{"formula": "ilmenite CdSnO3", "sg": "R-3", "case": "at 600 K", "xc": "DFT (r2SCAN)", "cubic-to-harmonic force ratio in percent at classical thermal displacements": 21, "four-phonon percentage of the total scattering rate of heat-carrying phonons": 16, "percentage contribution of tunneling to thermal conductivity": 10}
{"formula": "CeHo3S6", "sg": "P21/m", "case": "at 600 K", "xc": "DFT (r2SCAN)", "cubic-to-harmonic force ratio in percent at classical thermal displacements": 24, "four-phonon percentage of the total scattering rate of heat-carrying phonons": 8, "percentage contribution of tunneling to thermal conductivity": 15}
{"formula": "Mg2ZnF6", "sg": "P-3m1, trigonal", "case": "evaluated at temperature T = 300 K", "xc": "DFT (r2SCAN)", "cubic-to-harmonic force ratio in percent at classical thermal displacements": 20, "four-phonon percentage of the total scattering rate of heat-carrying phonons": 7, "percentage contribution of tunneling to thermal conductivity": 18}
{"formula": "ScSbS3", "sg": "P21/m", "case": "at 300 K", "xc": "r2SCAN+rVV10", "cubic-to-harmonic force ratio in percent at classical thermal displacements": 18, "four-phonon percentage of the total scattering rate of heat-carrying phonons": 4, "percentage contribution of tunneling to thermal conductivity": 4}
{"formula": "MnSbS2Br", "sg": "C2/m, monoclinic", "case": "evaluated at temperature T = 300 K", "xc": "r2SCAN+rVV10", "cubic-to-harmonic force ratio in percent at classical thermal displacements": 19, "four-phonon percentage of the total scattering rate of heat-carrying phonons": 11, "percentage contribution of tunneling to thermal conductivity": 14}
{"formula": "CuAuIn2Te4", "sg": "I-42m, tetragonal", "case": "evaluated at temperature T = 300 K", "xc": "r2SCAN+rVV10", "cubic-to-harmonic force ratio in percent at classical thermal displacements": 23, "four-phonon percentage of the total scattering rate of heat-carrying phonons": 36, "percentage contribution of tunneling to thermal conductivity": 12}
{"formula": "layered lithium niobite", "case": "evaluated at temperature T = 600 K", "xc": "DFT (r2SCAN)", "cubic-to-harmonic force ratio in percent at classical thermal displacements": 16, "four-phonon percentage of the total scattering rate of heat-carrying phonons": 24, "percentage contribution of tunneling to thermal conductivity": 3}
{"formula": "Ba3TaAs3O", "sg": "Pnma", "case": "at 300 K", "xc": "r2SCAN+rVV10", "cubic-to-harmonic force ratio in percent at classical thermal displacements": 18, "four-phonon percentage of the total scattering rate of heat-carrying phonons": 5, "percentage contribution of tunneling to thermal conductivity": 6}
{"formula": "Ba3MgRh2O9", "sg": "P63/mmc, hexagonal", "case": "evaluated at temperature T = 300 K", "xc": "DFT (r2SCAN)", "cubic-to-harmonic force ratio in percent at classical thermal displacements": 16, "four-phonon percentage of the total scattering rate of heat-carrying phonons": 7, "percentage contribution of tunneling to thermal conductivity": 9}
{"formula": "NdOCl", "sg": "P4/nmm", "case": "at 300 K", "xc": "DFT (r2SCAN)", "cubic-to-harmonic force ratio in percent at classical thermal displacements": 14, "four-phonon percentage of the total scattering rate of heat-carrying phonons": 10, "percentage contribution of tunneling to thermal conductivity": 2}
{"formula": "α-SrGe(PO4)2", "case": "evaluated at temperature T = 300 K", "xc": "DFT (r2SCAN)", "cubic-to-harmonic force ratio in percent at classical thermal displacements": 13, "four-phonon percentage of the total scattering rate of heat-carrying phonons": 9, "percentage contribution of tunneling to thermal conductivity": 11}
{"formula": "ZnMnCr4S8", "sg": "F-43m, cubic", "case": "evaluated at temperature T = 300 K", "xc": "DFT (r2SCAN)", "cubic-to-harmonic force ratio in percent at classical thermal displacements": 16, "four-phonon percentage of the total scattering rate of heat-carrying phonons": 4, "percentage contribution of tunneling to thermal conductivity": 2}
{"formula": "SrSi2O5", "sg": "Cmce, orthorhombic", "case": "evaluated at temperature T = 600 K", "xc": "DFT (r2SCAN)", "cubic-to-harmonic force ratio in percent at classical thermal displacements": 16, "four-phonon percentage of the total scattering rate of heat-carrying phonons": 10, "percentage contribution of tunneling to thermal conductivity": 22}
{"formula": "InSbS4", "sg": "Imma, orthorhombic", "case": "evaluated at temperature T = 300 K", "xc": "DFT (r2SCAN)", "cubic-to-harmonic force ratio in percent at classical thermal displacements": 17, "four-phonon percentage of the total scattering rate of heat-carrying phonons": 4, "percentage contribution of tunneling to thermal conductivity": 5}
{"formula": "ordered Ga0.2Al0.8Sb", "sg": "Imm2, orthorhombic", "case": "evaluated at temperature T = 300 K", "xc": "r2SCAN+rVV10", "cubic-to-harmonic force ratio in percent at classical thermal displacements": 17, "four-phonon percentage of the total scattering rate of heat-carrying phonons": 16, "percentage contribution of tunneling to thermal conductivity": 0.00}
{"formula": "Y3AgSiS7", "sg": "P63, hexagonal", "case": "evaluated at temperature T = 600 K", "xc": "DFT (r2SCAN)", "cubic-to-harmonic force ratio in percent at classical thermal displacements": 23, "four-phonon percentage of the total scattering rate of heat-carrying phonons": 13, "percentage contribution of tunneling to thermal conductivity": 34}
{"formula": "InSiTe", "sg": "R-3m", "case": "at 600 K", "xc": "r2SCAN+rVV10", "cubic-to-harmonic force ratio in percent at classical thermal displacements": 24, "four-phonon percentage of the total scattering rate of heat-carrying phonons": 33, "percentage contribution of tunneling to thermal conductivity": 1}
{"formula": "Nd4N2Te3", "sg": "Pnma", "case": "at 300 K", "xc": "r2SCAN+rVV10", "cubic-to-harmonic force ratio in percent at classical thermal displacements": 15, "four-phonon percentage of the total scattering rate of heat-carrying phonons": 5, "percentage contribution of tunneling to thermal conductivity": 17}
{"formula": "Cd2As3I", "sg": "C2/c, monoclinic", "case": "evaluated at temperature T = 300 K", "xc": "r2SCAN+rVV10", "cubic-to-harmonic force ratio in percent at classical thermal displacements": 17, "four-phonon percentage of the total scattering rate of heat-carrying phonons": 17, "percentage contribution of tunneling to thermal conductivity": 6}
{"formula": "γ-manganese oxyhydroxide", "case": "evaluated at temperature T = 300 K", "xc": "r2SCAN+U", "cubic-to-harmonic force ratio in percent at classical thermal displacements": 17, "four-phonon percentage of the total scattering rate of heat-carrying phonons": 7, "percentage contribution of tunneling to thermal conductivity": 2}
{"formula": "Sr3TbRhO6", "sg": "R-3c, rhombohedral", "case": "evaluated at temperature T = 600 K", "xc": "DFT (r2SCAN)", "cubic-to-harmonic force ratio in percent at classical thermal displacements": 21, "four-phonon percentage of the total scattering rate of heat-carrying phonons": 8, "percentage contribution of tunneling to thermal conductivity": 19}
{"formula": "Cr2ZrS4", "sg": "C2/m, monoclinic", "case": "evaluated at temperature T = 600 K", "xc": "DFT (r2SCAN)", "cubic-to-harmonic force ratio in percent at classical thermal displacements": 28, "four-phonon percentage of the total scattering rate of heat-carrying phonons": 6, "percentage contribution of tunneling to thermal conductivity": 10}
{"formula": "Zn2Ge3O8", "sg": "P4332, cubic", "case": "evaluated at temperature T = 600 K", "xc": "DFT (r2SCAN)", "cubic-to-harmonic force ratio in percent at classical thermal displacements": 18, "four-phonon percentage of the total scattering rate of heat-carrying phonons": 7, "percentage contribution of tunneling to thermal conductivity": 14}
{"formula": "CuMgCoF6", "sg": "C2/c, monoclinic", "case": "evaluated at temperature T = 600 K", "xc": "r2SCAN+U", "cubic-to-harmonic force ratio in percent at classical thermal displacements": 29, "four-phonon percentage of the total scattering rate of heat-carrying phonons": 15, "percentage contribution of tunneling to thermal conductivity": 42}
{"formula": "SrMgCr(PO4)2", "sg": "P-1, triclinic", "case": "evaluated at temperature T = 300 K", "xc": "r2SCAN+U", "cubic-to-harmonic force ratio in percent at classical thermal displacements": 13}
{"formula": "ordered Mg0.5Zn0.5Te", "sg": "Pna21, orthorhombic", "case": "evaluated at temperature T = 300 K", "xc": "r2SCAN+rVV10", "cubic-to-harmonic force ratio in percent at classical thermal displacements": 23, "four-phonon percentage of the total scattering rate of heat-carrying phonons": 19, "percentage contribution of tunneling to thermal conductivity": 1}
{"formula": "K3Tb(PO4)2", "sg": "P21/m, monoclinic", "case": "evaluated at temperature T = 600 K", "xc": "DFT (r2SCAN)", "cubic-to-harmonic force ratio in percent at classical thermal displacements": 20, "four-phonon percentage of the total scattering rate of heat-carrying phonons": 24, "percentage contribution of tunneling to thermal conductivity": 49}